Simulation summary

Bi2OSe2 [P4/nmm, No. 129] / vdW-DF-cx / D_calc 8.26 g/cm³ / decomposition energy (negative if stable) 39 meV/atom
Cs3CuPdS4 [Cmc21, No. 36] / r2SCAN meta-GGA / D_calc 4.13 g/cm³ / decomposition energy (negative if stable) 28 meV/atom / crystal binding energy relative to isolated atoms 3.35 eV per atom